First-principles data

F$_5$VZn (C2/c) by r²SCAN+U -> cell volume V 349.4 Å³, number of atoms in the cell 28
rhombohedral graphite (carbon) (R-3m) by rev-vdW-DF2 -> unit-cell volume (hexagonal axes, 6 atoms) 52.08 Å³, volume per atom 8.681 Å³
gamma-copper(II) molybdate (P-1) by HSE06 -> unit cell volume (36 atoms) 472.0 Å³
NaP$_2$Sn$_2$ (R-3m) by r²SCAN+rVV10 -> unit-cell volume (hexagonal axes, 15 atoms) 354.8 Å³
NiLi7 (Fm-3m) by LDA -> unit cell volume 479.5 Å³, number of atoms in the cell 32, volume per atom 14.99 Å³
Br$_4$I$_2$Rb$_2$Te (I4/m) by r²SCAN+rVV10 -> unit-cell volume (18 atoms) 666.2 Å³
AlLuSc (P4mm) by r2SCAN -> unit cell volume 135.8 Å³, number of formula units Z 2
silver chromite (P2/m) by SevenNet-0 (machine-learned potential) (remark: doubtful) -> unit cell volume 50.64 Å³, number of formula units Z 1